DFT results

Task: estimate the r2SCAN result for the 193Ir Mössbauer effect in CaIrGe$_{2}$ in Cmcm, No. 63.
Answer: Ir isomer shift δ (vs. Ir metal) 0.71 mm/s